Calculated properties

According to r²SCAN+U, FeYBa$_2$O$_6$ (Fm$\bar{3}$m, cubic) (at 600 K) has a frequency below which heat is carried (50%) of 71 cm-1 and a frequency below which heat is carried (90%) of 226 cm-1.
According to r²SCAN+rVV10, ordered GaSb$_{0.5}$P$_{0.5}$ (P$\bar{4}$m2, tetragonal) (at 600 K) has a frequency below which heat is carried (50%) of 51 cm-1 and a frequency below which heat is carried (90%) of 90 cm-1.
According to DFT-r2SCAN, Ta2Co2GaSb (I-42d) (at 600 K) has a frequency below which heat is carried (50%) of 68 cm-1 and a frequency below which heat is carried (90%) of 141 cm-1.
According to DFT-r2SCAN, LiEu2(CN2)I3 (Fd-3m) (at 300 K) has a frequency below which heat is carried (50%) of 29 cm-1 and a frequency below which heat is carried (90%) of 82 cm-1.
According to r²SCAN+rVV10, bismoclite (BiOCl) (at 300 K) has a frequency below which heat is carried (50%) of 56 cm-1 and a frequency below which heat is carried (90%) of 327 cm-1.
According to DFT-r2SCAN, NbScSi$_2$O$_8$ (I$\bar{4}$m2, tetragonal) (at 300 K) has a frequency below which heat is carried (50%) of 115 cm-1 and a frequency below which heat is carried (90%) of 283 cm-1.
According to DFT-r2SCAN, PtMg$_2$Ag$_3$O$_6$ (C2/m, monoclinic) (at 600 K) has a frequency below which heat is carried (50%) of 49 cm-1 and a frequency below which heat is carried (90%) of 214 cm-1.
According to DFT-r2SCAN, Gd$_2$OSe$_2$ (Pnma, orthorhombic) (at 300 K) has a frequency below which heat is carried (50%) of 41 cm-1 and a frequency below which heat is carried (90%) of 137 cm-1.
At the DFT-r2SCAN level, K2LiAlP2 (Ibam) (at 300 K) shows a frequency below which heat is carried (50%) of 66 cm-1 and a frequency below which heat is carried (90%) of 186 cm-1.
According to DFT-r2SCAN, Na$_5$GeP$_3$ (P2$_1$/c, monoclinic) (at 300 K) has a frequency below which heat is carried (50%) of 41 cm-1 and a frequency below which heat is carried (90%) of 176 cm-1.
At the r²SCAN+U level, CoB4O7 (Cmcm) (at 300 K) shows a frequency below which heat is carried (50%) of 109 cm-1 and a frequency below which heat is carried (90%) of 316 cm-1.
At the DFT-r2SCAN level, W$_2$Gd$_2$O$_9$ (P$\bar{1}$, triclinic) (at 300 K) shows a frequency below which heat is carried (50%) of 46 cm-1 and a frequency below which heat is carried (90%) of 220 cm-1.
According to r²SCAN+rVV10, SnInAgSe$_4$ (I$\bar{4}$, tetragonal) (at 300 K) has a frequency below which heat is carried (50%) of 25 cm-1 and a frequency below which heat is carried (90%) of 48 cm-1.
At the r²SCAN+U level, Mn$_2$Ba$_2$O$_5$ (Pbam, orthorhombic) (at 600 K) shows a frequency below which heat is carried (50%) of 63 cm-1 and a frequency below which heat is carried (90%) of 242 cm-1.
According to r²SCAN+U, double perovskite MnNiLu$_2$O$_6$ (at 300 K) has a frequency below which heat is carried (50%) of 56 cm-1 and a frequency below which heat is carried (90%) of 207 cm-1.
At the r²SCAN+U level, ZnCr2O4 (Fd-3m) (at 600 K) shows a frequency below which heat is carried (50%) of 77 cm-1 and a frequency below which heat is carried (90%) of 237 cm-1.
According to DFT-r2SCAN, Pd$_2$BiLiO$_4$ (P4/nmm, tetragonal) (at 300 K) has a frequency below which heat is carried (50%) of 39 cm-1 and a frequency below which heat is carried (90%) of 140 cm-1.
According to DFT-r2SCAN, Bi$_2$CeLi$_3$ (P$\bar{3}$m1, trigonal) (at 300 K) has a frequency below which heat is carried (50%) of 42 cm-1 and a frequency below which heat is carried (90%) of 71 cm-1.
According to DFT-r2SCAN, ordered Mg$_{0.75}$Cd$_{0.25}$O (Pmn2$_1$, orthorhombic) (at 600 K) has a frequency below which heat is carried (50%) of 56 cm-1 and a frequency below which heat is carried (90%) of 273 cm-1.
At the r²SCAN+rVV10 level, MoMnSe$_4$ (P$\bar{6}$m2, hexagonal) (at 600 K) shows a frequency below which heat is carried (50%) of 56 cm-1 and a frequency below which heat is carried (90%) of 118 cm-1.
At the r²SCAN+U level, BaCaFe4O8 (P-31m) (at 300 K) shows a frequency below which heat is carried (50%) of 54 cm-1 and a frequency below which heat is carried (90%) of 256 cm-1.
At the DFT-r2SCAN level, Sr$_4$N$_2$HBr (R$\bar{3}$m, rhombohedral) (at 300 K) shows a frequency below which heat is carried (50%) of 67 cm-1 and a frequency below which heat is carried (90%) of 136 cm-1.
According to DFT-r2SCAN, Pd2B (Pnnm) (at 600 K) has a frequency below which heat is carried (50%) of 71 cm-1 and a frequency below which heat is carried (90%) of 171 cm-1.
At the r²SCAN+rVV10 level, TaFeTe$_3$ (P2$_1$/m, monoclinic) (at 600 K) shows a frequency below which heat is carried (50%) of 35 cm-1 and a frequency below which heat is carried (90%) of 73 cm-1.